Simulation summary

## TiNi2Ga in P4/mmm, (110) surface, 4.3 Å film
GGA-PBEsol results
surface energy γ: 1.43 J/m2

## Y2Sn3Te6 in C2/m
r2SCAN+rVV10 results
net magnetization: 0.00 μB/atom

## Ag2CdGeTe4 in Pc, temperature: 300
Boltzmann equation in PET-MAD, on a structure that the potential relaxed and DFT didn't results
average phonon thermal conductivity at room temperature from Boltzmann transport with an ML potential: 0.89 W/(m·K)
largest eigenvalue of the κ_l tensor at room temperature (MLIP + BTE): 0.93 W/(m·K)
Boltzmann-transport lattice thermal conductivity κ_l along the poorest-conducting direction at room temperature from a machine-learned force field: 0.86 W/(m·K)
max/min LTC anisotropy at room temperature (MLIP-BTE): 1.08
direction-averaged LTC in the isotopically pure limit at room temperature (MLP-based phonon BTE): 0.89 W/(m·K)
average phonon broadening relative to mode frequency at room temperature from the BTE with a machine-learning force field: 5.20 %

## La2AuGa4Al3 in P-4m2
r²SCAN results
interband ε_2 at 3 eV: 17
interband ε_2 at 5 eV: 7.4

## (20-1)-oriented ScInTe3 surface in C2/m
r²SCAN results
surface energy γ: 0.12 J/m2

## ordered Mg0.5Zn0.5Te in R3m
r2SCAN + spin-orbit coupling results
Seebeck coefficient α at 900 K without doping: -606 μV K⁻¹

## HgCrSeO6 in C2
r²SCAN results
first-neighbor distance r(Se–O): 1.79 angstrom
first-neighbor distance r(Cr–O): 1.82 angstrom
first-neighbor distance r(Hg–O): 2.29 angstrom

## CoAl(110) [Pm-3m] on a Sb2S3(100) [Pnma] substrate
r2SCAN+rVV10 results
remark: this method failed a lab check: work of separation
W_sep: 1.25 J/m2

## RbPuMo2O8 in P-3m1
r2SCAN+U results
computed minimum direct energy gap: 1.56 eV
computed band gap with SOC: 1.16 eV

## Au2InSn3 in P-6m2, Hg(Au) (next to 1 Au, 1 In and 6 Sn), 1 in 12
r²SCAN results
electronic DOS in a window of about ±0.4 eV centered on the Fermi energy: 0.420 states/eV per atom

## La3Ir7Pd2 in R-3m
r²SCAN results
remark: metallic, and in good metals electrons carry most of the heat
B/G: 3.35
longitudinal wave velocity: 4.27 km s⁻¹
sound velocity v_T (shear mode): 1.97 km s⁻¹
mean sound velocity v_m: 2.22 km s⁻¹
θ_Debye: 250 K
minimal lattice thermal conductivity (k_min): 0.65 W/(m·K)

## RhOF in Pmmn
r2SCAN+rVV10 shifted to the HSE06 gap results
n (E ∥ a, λ = 589 nm): 2.58
index of refraction for b-polarized light (589 nm): 6.03
n (E ∥ c, λ = 589 nm): 2.19